According to DFT (r2SCAN), hexagonal BaCrS$_3$ in P6$_3$/mmc has a magnetic moment of 0.00 μ_B/atom.
At the DFT (r2SCAN) level, Ba3CuRu2O9 in P21/m shows a magnetic moment of 0.00 μ_B/atom.
At the MGGAC level, B20 manganese silicide in P2$_1$3 shows a magnetic moment of 1.04 μ_B/atom. Measurements on it find a saturation moment per atom of 0.2 μB (below Curie temperature).
At the r²SCAN+U level, HfV2O7 in Pa-3 shows a magnetic moment of 0.00 μ_B/atom.